Calculated properties

YZrSnC [P-6m2] by PET-OMAD-S (machine-learned potential) -> unit cell volume (Z = 2) 155.0 Å³